First-principles data

| Formula | Symmetry | Theory | Result |
|---|---|---|---|
| TaSn7Pb8Te16 | Cm | r2SCAN+rVV10 | cell volume V (64 atoms) 2100 Å³ |
| TiZr3N | Pm-3m | HSE | cell volume V 90.15 Å³; number of atoms in the cell 5 |
| W2Mn3As4 | P63/mmc | GGA-PBE | cell volume V 306.5 Å³; number of atoms in the cell 18 |
| Sn3TlAuK4 | Cc | GGA-PBE | cell volume V (Z = 4) 1356 Å³; volume per atom 37.66 Å³ |